* rhombohedral Sr<sub>3</sub>P<sub>2</sub>O<sub>8</sub>(0001)/cubic Si(100): r2SCAN+rVV10 work of separation 0.59 J/m², shortest distance across 1.75 Å, interface dipole -3.04 eV
* Mg(0001) on TiO2(101) (rutile structure): r2SCAN+rVV10 (remark: this method failed its lab check) work of separation 1.38 J/m², work of adhesion (at most twice the metal's surface energy) 1.33 J/m², contact angle 0 degrees
* Pm-3m Sr3BiN(110) on Cmcm CaPtO3(110): r2SCAN+rVV10 work of separation 2.31 J/m², shortest distance across 2.26 Å, interface dipole -3.91 eV
* C2/m SrBi2O4(100) on Fm-3m LiI(110): r2SCAN+rVV10 work of separation 0.428 J/m², shortest distance across 1.96 Å, interface dipole -1.82 eV
* I4/mmm In(001) on P4/mmm BaNb4O6(001): r2SCAN+rVV10 work of separation 0.83 J/m², shortest distance across 2.74 Å, contact potential 0.93 eV
* Sn(100) on a Ti-terminated Ti<sub>2</sub>SC(0001) substrate: r2SCAN+rVV10 work of separation 3.34 J/m², work of adhesion (at most twice the metal's surface energy) 1.19 J/m², contact angle 0 degrees, spacing 2.30 Å
* Fm-3m RbF(100) on R-3m RbPrSe2(10-14), fit 2: r2SCAN+rVV10 work of separation 0.399 J/m², shortest distance across 2.37 Å, interface dipole -2.41 eV
* Ag(001) on a Ti-terminated PbTiO<sub>3</sub>(100) substrate: r2SCAN+rVV10 (remark: this method failed a lab check: a work of adhesion's change between two substrates) work of separation 0.86 J/m², work of adhesion (at most twice the metal's surface energy) 0.86 J/m², contact angle 110 degrees